DFT results

Calculations on orthorhombic Pr$_2$ZrS$_5$ (Pnma) (at 600 K) with r²SCAN yield a median mean free path Λ of thermal energy carriers of 16 nm, a median heat-carrier speed of 2.6 km s⁻¹ and a median phonon scattering time for heat-carrying modes of 5.3 ps.
Calculations on trigonal MgS$_2$O$_6$F$_2$ (P-3) (at 300 K) with r2SCAN+rVV10 yield a median mean free path Λ of thermal energy carriers of 9.4 nm and a median phonon scattering time for heat-carrying modes of 3.0 ps.
With r²SCAN, we obtain for rhombohedral Ca$_2$AgRuO$_6$ (R3) (at 300 K) a median mean free path Λ of thermal energy carriers of 23 nm, a median heat-carrier speed of 2.7 km s⁻¹ and a median phonon scattering time for heat-carrying modes of 6.9 ps.
Calculations on monoclinic Rb$_3$GaO$_3$ (C2/m) (at 300 K) with r²SCAN yield a median mean free path Λ of thermal energy carriers of 6.4 nm, a median heat-carrier speed of 2.0 km s⁻¹ and a median phonon scattering time for heat-carrying modes of 3.2 ps.
Calculations on CoGeTeO6 (P-31c) (at 600 K) with r2SCAN+U yield a median mean free path Λ of thermal energy carriers of 21 nm, a median heat-carrier speed of 3.4 km s⁻¹ and a median phonon scattering time for heat-carrying modes of 5.8 ps.
Calculations on CaZrO3 (R-3) (at 600 K) with r²SCAN yield a median mean free path Λ of thermal energy carriers of 28 nm, a median heat-carrier speed of 3.5 km s⁻¹ and a median phonon scattering time for heat-carrying modes of 6.6 ps.
With r²SCAN, we obtain for hexagonal CmCl$_3$ (P6$_3$/m) (at 600 K) a median mean free path Λ of thermal energy carriers of 9.0 nm, a median heat-carrier speed of 1.8 km s⁻¹ and a median phonon scattering time for heat-carrying modes of 4.0 ps.
With r²SCAN, we obtain for chalcopyrite Ga2AsP (I-42d) (at 600 K) a median mean free path Λ of thermal energy carriers of 200 nm, a median heat-carrier speed of 2.9 km s⁻¹ and a median phonon scattering time for heat-carrying modes of 54 ps.
Calculations on tetragonal InAsS$_4$ (I-4) (at 600 K) with r2SCAN+rVV10 yield a median mean free path Λ of thermal energy carriers of 15 nm, a median heat-carrier speed of 2.0 km s⁻¹ and a median phonon scattering time for heat-carrying modes of 6.9 ps.
Calculations on rhombohedral BaZnCr$_2$O$_8$ (R-3) (at 600 K) with r²SCAN yield a median mean free path Λ of thermal energy carriers of 5.2 nm, a median heat-carrier speed of 2.2 km s⁻¹ and a median phonon scattering time for heat-carrying modes of 1.8 ps.
Calculations on marinite Li$_2$Co(SO$_4$)$_2$ (at 300 K) with r2SCAN+U yield a median mean free path Λ of thermal energy carriers of 14 nm, a median heat-carrier speed of 2.9 km s⁻¹ and a median phonon scattering time for heat-carrying modes of 4.4 ps.
Calculations on LaBi3S6 (P21/m) (at 600 K) with r2SCAN+rVV10 yield a median mean free path Λ of thermal energy carriers of 7.8 nm, a median heat-carrier speed of 1.5 km s⁻¹ and a median phonon scattering time for heat-carrying modes of 4.8 ps.